DFT (r2SCAN) run on KCuSi2 (space group Ama2) finished: ρ = 2.58 g cm⁻³, ΔE vs. competing phases = 69 meV/atom, E_coh per atom = 3.55 eV atom⁻¹
DFT (r2SCAN) run on Sc4Ir7Si6 (space group Im-3m) finished: ρ = 10.89 g cm⁻³, E_coh per atom = 6.66 eV atom⁻¹, total density of states (TDOS) at EF = 0.37 per eV per atom
r2SCAN+rVV10 run on CsRbTeS2 (space group Pmn2_1) finished: ρ = 4.11 g cm⁻³, ΔE vs. competing phases = 30 meV/atom, E_coh per atom = 3.04 eV atom⁻¹
DFT (r2SCAN) run on La2Ni3As4 (space group C222) finished: ρ = 7.45 g cm⁻³, E_coh per atom = 4.67 eV atom⁻¹, total density of states (TDOS) at EF = 0.46 per eV per atom
DFT (PBE) run on Cs2HfTe3 (space group Cmcm) finished: ρ = 4.91 g cm⁻³, E_coh per atom = 3.55 eV atom⁻¹
r2SCAN+rVV10 run on RhTeCl (space group P63mc) finished: ρ = 6.34 g cm⁻³, ΔE vs. competing phases = -38 meV/atom, E_coh per atom = 3.92 eV atom⁻¹
r2SCAN+rVV10 run on KSbS2 (space group C2/c) finished: ρ = 3.26 g cm⁻³, ΔE vs. competing phases = -24 meV/atom, E_coh per atom = 3.34 eV atom⁻¹ [expt.: density 3.26 g/cm³ (monoclinic, X-ray density)]
DFT (r2SCAN) run on LiMnO4 (space group Cmcm) finished: ρ = 2.93 g cm⁻³, E_coh per atom = 4.20 eV atom⁻¹